Computed values

Compound, Space group, Method, Result
LiCdTeI, "R3m, no. 160", LDA, elastic constant C13 20.38 GPa; elastic constant C33 34.08 GPa; elastic constant C44 5.88 GPa; Poisson's ratio (Hill average) 0.380; longitudinal speed of sound in a polycrystal 2.841 km/s; transverse speed of sound in a polycrystal 1.251 km/s
Zr2GaN, R-3m, PBEsol, elastic constant C13 107.8 GPa; elastic constant C33 230.5 GPa; elastic constant C44 89.55 GPa; Poisson's ratio (Hill average) 0.274; longitudinal speed of sound in a polycrystal 6.104 km/s; transverse speed of sound in a polycrystal 3.408 km/s
RaCd2P2, "P-3m1, no. 164", PBEsol, elastic constant C13 32.91 GPa; elastic constant C33 104.2 GPa; elastic constant C44 29.93 GPa; Poisson's ratio (Hill average) 0.255; longitudinal speed of sound in a polycrystal 3.898 km/s; transverse speed of sound in a polycrystal 2.237 km/s
AlGeS3, "P-31m, no. 162", rev-vdW-DF2, elastic constant C13 7.95 GPa; elastic constant C33 35.38 GPa; elastic constant C44 3.37 GPa; Poisson's ratio (Hill average) 0.288
PtPd2Cu, "P4/mmm, no. 123", PBEsol, elastic constant C13 195.7 GPa; elastic constant C33 272.6 GPa; elastic constant C44 97.96 GPa; Poisson's ratio (Hill average) 0.361; longitudinal speed of sound in a polycrystal 4.651 km/s; transverse speed of sound in a polycrystal 2.168 km/s